When boron trifluoride (BF$_{3}$) [P2$_{1}$/c] is calculated with r2SCAN+rVV10, the compression modulus is 11 GPa.

We ran DFT (r2SCAN) on intermetallic CaNi$_{2}$Ir$_{3}$ [P6/mmm] and found that its compression modulus is 205 GPa.

We ran DFT (r2SCAN) on intermetallic Mn$_{3}$Co [I4/mmm] and found that its compression modulus is 105 GPa.

We ran r2SCAN+rVV10 on CoRh2Te6 [C2/m] and found that its compression modulus is 56 GPa.

When NaAsTe$_{2}$ [C2] is calculated with r2SCAN+rVV10, the compression modulus is 21 GPa.

When Sr(SH)I [P63mc] is calculated with r2SCAN+rVV10, the compression modulus is 23 GPa.

We ran DFT (r2SCAN) on ErMn$_{2}$Ge$_{2}$ (erbium manganese germanide) [I4/mmm] and found that its compression modulus is 87 GPa.

When dichromium nitride (Cr$_{2}$N) [P$\bar{3}$1m] is calculated with DFT (r2SCAN), the compression modulus is 178 GPa. As measured, Cr2N (P-31m) has a bulk modulus of 275 GPa.

When Co2Ta9S6 [P-62m] is calculated with DFT (r2SCAN), the compression modulus is 138 GPa.

We ran DFT (r2SCAN) on Bi$_{2}$CuAlS$_{5}$ (bismuth copper aluminum sulfide) [Cmc2$_{1}$] and found that its compression modulus is 28 GPa.

When intermetallic La$_{3}$CoZn [C2/m] is calculated with DFT (r2SCAN), the compression modulus is 40 GPa.

We ran DFT (r2SCAN) on garnet-type Ca$_{3}$In$_{2}$Ge$_{3}$O$_{12}$ and found that its compression modulus is 130 GPa.

When Cu$_{9}$Cd$_{2}$Ge (copper cadmium germanide) [P4/mmm] is calculated with DFT (PBEsol), the compression modulus is 139 GPa.

We ran r2SCAN+U on CaCr$_{3}$O(PO$_{4}$)$_{3}$ [P2$_{1}$/m] and found that its compression modulus is 112 GPa.

We ran DFT (r2SCAN) on intermetallic TiNb [Cmmm] and found that its compression modulus is 138 GPa.

When PdIr2Si2 [P-3m1] is calculated with hybrid DFT (HSE06), the compression modulus is 216 GPa.